First-principles data

According to DFT (PBE), tetragonal BaWO4 has an isotropic shear modulus of 23.5 GPa, an isotropic Young's modulus of 61.8 GPa, an isotropic Poisson's ratio of 0.313, an elastic constant C11 of 87.9 GPa, an elastic constant C12 of 46.6 GPa and an elastic constant C13 of 38.5 GPa.
At the DFT-LDA level, LiCaAlF6 (P-31c) shows an isotropic shear modulus of 40.3 GPa, an isotropic Young's modulus of 104 GPa, an isotropic Poisson's ratio of 0.289, an elastic constant C11 of 133 GPa, an elastic constant C12 of 53.0 GPa and an elastic constant C13 of 62.2 GPa. As measured, it has a Young's modulus of 96 GPa (trigonal, 300 K).
According to HSE06+D3, antifluorite Mg2Pb has an isotropic shear modulus of 35.2 GPa, an isotropic Young's modulus of 85.0 GPa, an isotropic Poisson's ratio of 0.208, an elastic constant C11 of 87.7 GPa, an elastic constant C12 of 29.0 GPa and an elastic constant C13 of 29.0 GPa. Measurements on it find a shear modulus of 28.4 GPa (Voigt average from measured stiffnesses), a Young's modulus of 68.2 GPa, a Poisson's ratio of 0.21, a C11 of 71.7 GPa and a C12 of 22.1 GPa.
According to rVV10, ReB4 (No. 194) has an isotropic shear modulus of 217 GPa, an isotropic Young's modulus of 526 GPa, an isotropic Poisson's ratio of 0.211, an elastic constant C11 of 563 GPa, an elastic constant C12 of 117 GPa and an elastic constant C13 of 116 GPa.
At the r2SCANh level, corundum-type V2O3 (R-3c) shows an isotropic shear modulus of 101 GPa, an isotropic Young's modulus of 264 GPa, an isotropic Poisson's ratio of 0.306, an elastic constant C11 of 353 GPa, an elastic constant C12 of 152 GPa and an elastic constant C13 of 170 GPa. Measurements on it find a shear modulus of 80.18 GPa (α-Al2O3 type (trigonal), single crystal, 273 K, Hill average, ultrasonic pulse), a Poisson's ratio of 0.294 (α-Al2O3 type (trigonal), single crystal, 298 K, Hill average, ultrasonic pulse), a C11 of 216 GPa (trigonal, single crystal, 293 K, ultrasonic), a C12 of 71 GPa (trigonal, single crystal, 293 K, ultrasonic) and a C13 of 148 GPa (trigonal, single crystal, 293 K, ultrasonic).
According to PBE0, α-BeH2 (No. 72) has an isotropic shear modulus of 25.8 GPa, an isotropic Young's modulus of 57.6 GPa, an isotropic Poisson's ratio of 0.117, an elastic constant C11 of 46.3 GPa, an elastic constant C12 of 0.3 GPa and an elastic constant C13 of 1.9 GPa.
According to r2SCAN+rVV10, tetragonal TiBe12 has an isotropic shear modulus of 145 GPa, an isotropic Young's modulus of 317 GPa, an isotropic Poisson's ratio of 0.0923, an elastic constant C11 of 372 GPa, an elastic constant C12 of -6.0 GPa and an elastic constant C13 of 31.3 GPa. In experiments on it, the shear modulus is 128 GPa (D2b), the Young's modulus is 282 GPa (D2b) and the Poisson's ratio is 0.099 (D2b).
According to B3LYP, zinc blende InSb has an isotropic shear modulus of 22.5 GPa, an isotropic Young's modulus of 56.2 GPa, an isotropic Poisson's ratio of 0.247, an elastic constant C11 of 57.7 GPa, an elastic constant C12 of 26.7 GPa and an elastic constant C13 of 26.7 GPa. Experimentally, InSb (F-43m) has a shear modulus of 24.2 GPa (zincblende, isotropic polycrystal average), a Young's modulus of 61.9 GPa (zincblende, isotropic polycrystal average), a Poisson's ratio of 0.27 (sphalerite), a C11 of 67 GPa (single crystal, 298 K) and a C12 of 36.7 GPa (zincblende, 298 K).